Simulation summary

We ran r2SCAN on PdAs2O6 (palladium(II) metaarsenate) (space group P-31m, no. 162) and found that its palladium 4d occupation number per atom is 8.4, its barycentre of the filled part of the Pd 4d band referenced to the valence band edge Ev is -1.75 eV, its arsenic 4s occupation number per atom is 0.7, its barycentre of the filled part of the As 4s band referenced to the valence band edge Ev is -10.52 eV, its arsenic 4p occupation number per atom is 1.2 and its barycentre of the filled part of the As 4p band referenced to the valence band edge Ev is -6.42 eV.

We ran BEEF-vdW on BeTe (space group F-43m) and found that its a-axis lattice constant is 5.688 Å. Experiment gives it a = 5.626 Å (sphalerite, 298 K).

When Mo2SeS3 (space group P-6m2) (at 600 K) is calculated with r2SCAN+rVV10, the median mean free path of heat-carrying phonons is 70 nm, the median heat-carrier speed is 3.5 km s⁻¹ and the median relaxation time of heat-carrying phonons is 17 ps.

When a S substitutional on O in Th2O(PO4)2 (dithorium oxide phosphate) (space group Cmce, no. 64) (on the 8f position with (x, y, z) = (0, 0.05, 0.62)) is calculated with r2SCAN with HSE06 band edges (remark: further charges may be stable), the transition level ε(+3/+2) measured from the VBM is 0.68 eV, the transition level ε(+3/+2) measured down from the CBM is 6.28 eV, the transition level ε(+2/0) measured from the VBM is 1.95 eV, the transition level ε(+2/0) measured down from the CBM is 5.01 eV, the transition level ε(0/-2) measured from the VBM is 5.22 eV and the transition level ε(0/-2) measured down from the CBM is 1.73 eV.